Computed values

compound	space group	method	remark	result
monoclinic hafnium oxide Hf3O5	P2_1/c	r2SCAN	-	total magnetization per formula unit 0.00 Bohr magnetons
Li6AlCrO4F4	R3m	r2SCAN+U	the magnetic order is undecided	magnetic moment 0.00 μB per formula unit
orthorhombic potassium hafnium phosphide K2HfP2	Ibam	r2SCAN+rVV10	-	total magnetic moment 0.00 μB per formula unit
CsGaTe2	P41212	r2SCAN+rVV10	-	magnetic moment 0.00 μB per formula unit
triclinic MgCoB2O5	P-1	r2SCAN+U	-	total magnetic moment 0.00 μB per formula unit
monoclinic SbPO4	P2_1/m	PBE	-	magnetic moment per formula unit 0.00 μB
rhombohedral copper silicide Cu3Si2	R-3m	r2SCAN	-	total spin moment 0.00 μB/formula unit
tetragonal VAg3 intermetallic	I4/mmm	r2SCAN	not the ground state	magnetic moment 3.28 μB/formula unit
tetragonal zirconium niobium oxide ZrNbO4	I4_1md	r2SCAN	-	magnetic moment per formula unit 1.00 μB
orthorhombic sodium praseodymium technetium oxide NaPrTc2O6	Pmn2_1	r2SCANh	4f moments left out	magnetic moment 0.00 μB/formula unit
tetragonal thallium copper bromide Tl3Cu2Br6	I4/mmm	r2SCAN	-	magnetic moment 0.28 μB/formula unit
hexagonal aluminum titanium vanadium nitride AlTi2V2N3	P6_3/mmc	r2SCAN	-	magnetic moment 0.00 μB/formula unit
tetragonal CuAlSiSe4	I-4	HSE06+D3	-	total spin moment per formula unit 0.00 μB
tetragonal CoRu2Cu intermetallic	P4/mmm	r2SCAN	another spin order may be lower	net moment per formula unit 2.69 μB
monoclinic Tl2CeP2S7	P2_1/c	revPBE	it relaxed far from the starting structure	total magnetic moment 1.00 μB/formula unit
Sr3La2Pb3	P63/mcm	r2SCAN	-	net moment per formula unit 0.00 μB
monoclinic Si2B2O7	Cm	HSE06	-	net magnetic moment 0.00 μB per formula unit
orthorhombic RbAgPO4	Pccm	r2SCAN	-	total magnetization per formula unit 0.00 Bohr magnetons
monoclinic Ca2LaZn intermetallic	C2/m	r2SCAN+rVV10	the magnetic order is undecided	magnetic moment per formula unit 0.49 μB
AlFeO3	R3c	LDA	not the ground state	magnetic moment 4.91 μB/formula unit
monoclinic NdCBr	C2/m	vdW-DF-cx	4f moments left out	total spin moment 0.00 μB per formula unit
orthorhombic gadolinium tantalum oxide GdTaO4	Cmc2_1	r2SCAN	-	total magnetization per formula unit 0.00 Bohr magnetons
NbRuCoTi	F-43m	WC	not the ground state	total magnetic moment 1.55 μB per formula unit
monoclinic Pt3Ni4 intermetallic	C2/m	r2SCAN	another spin order may be lower	net magnetic moment 4.41 μB/formula unit
orthorhombic SrGa2IBr5	P2_12_12_1	r2SCAN+rVV10	-	magnetic moment 0.00 μB per formula unit
hexagonal K6VAsTe3	P6_3mc	r2SCANh	-	net magnetic moment 2.00 μB/formula unit
tetragonal palladium aluminum selenide Pd6AlSe2	I4mm	r2SCAN	-	total spin moment per formula unit 0.00 μB
GdPd5As	P4/mmm	r2SCAN	-	total magnetic moment 0.00 μB per formula unit
triclinic Fe2(SO4)2(OH)·H2O	P1	r2SCAN+U	the magnetic order is undecided	total magnetic moment 1.00 μB/formula unit
hexagonal neodymium nickel boride Nd3Ni13B2	P6/mmm	r2SCAN+D4	in its own antiferromagnetic order; 4f moments left out	magnetic moment 0.00 μB per formula unit
cubic NbCu2 intermetallic	Fd-3m	LDA	doubtful: a missing or small moment may come from starting with too little spin, or none	total magnetization per formula unit 0.00 Bohr magnetons
monoclinic cesium bismuth fluoride Cs3BiF6	P2_1/c	PBE	-	net magnetic moment 0.00 μB/formula unit